According to HSEsol, monoclinic BaLaTeS in C2/m has a volume of the conventional unit cell of 508.4 Å³, a number of atoms in the cell of 16 and a volume per atom of 31.77 Å³.
According to r2SCAN+D3(BJ)+SOC, monoclinic Rb$_{2}$BaThSe$_{4}$ in P2/m has a volume of the conventional unit cell of 281.3 Å³ and a number of formula units Z of 1.
According to HSE06, rhombohedral Sr$_{3}$Lu(BO$_{3}$)$_{3}$ in R$\bar{3}$ has a volume of the conventional unit cell (hexagonal axes, Z = 6) of 1242 Å³ and a volume per atom of 12.94 Å³.
At the PET-OMat-S (machine-learned potential) level, Mn4CoPtNi2 in P4mm shows a volume of the conventional unit cell of 102.9 Å³ and a number of formula units Z of 1.
According to r2SCAN+SOC, tetragonal ScSnTe in P4/nmm has a volume of the conventional unit cell (6 atoms) of 151.5 Å³ and a volume per atom of 25.26 Å³.
According to r2SCAN+rVV10, orthorhombic BeAlPTe in Pmn2$_{1}$ has a volume of the conventional unit cell (Z = 2) of 171.0 Å³.
According to vdW-DF2, LiCuS in P63/mmc has a volume of the conventional unit cell (Z = 2) of 99.52 Å³ and a volume per atom of 16.59 Å³.
According to PBEsol, monoclinic MgZn$_{2}$Se$_{3}$ in Cm has a volume of the conventional unit cell of 566.1 Å³ and a number of atoms in the cell of 24.
At the PET-MAD-S 1.6 (machine-learned potential) level, In4AlPAs4 in I-4m2 shows a volume of the conventional unit cell of 533.6 Å³ and a number of atoms in the cell of 20.
At the PBEsol level, tetragonal MgBeSn$_{2}$As$_{4}$ in I$\bar{4}$ shows a volume of the conventional unit cell of 393.8 Å³ and a number of atoms in the cell of 16.
According to r²SCAN, rhombohedral Ca$_{3}$Nb$_{4}$O$_{12}$F$_{2}$ in R$\bar{3}$m has a volume of the conventional unit cell (hexagonal axes, Z = 3) of 850.5 Å³.
According to HSE06, cubic CaZrH$_{6}$ in Fm$\bar{3}$m has a volume of the conventional unit cell of 575.2 Å³ and a number of formula units Z of 4.
At the r²SCAN level, monoclinic TlSbF$_{4}$ in C2 shows a volume of the conventional unit cell (12 atoms) of 233.8 Å³ and a volume per atom of 19.48 Å³.
According to optB88-vdW, orthorhombic AuCu in Pmmn (remark: doubtful: it relaxed to a cell whose proportions differ from the given one's by over 8%) has a volume of the conventional unit cell (4 atoms) of 61.15 Å³.
According to PET-MAD-S 1.6 (machine-learned potential), cubic cobalt antimony sulfide in P2$_{1}$3 has a volume of the conventional unit cell of 199.2 Å³ and a number of formula units Z of 4.
At the r²SCAN level, Pd15Te4 in P213 shows a volume of the conventional unit cell (76 atoms) of 1262 Å³.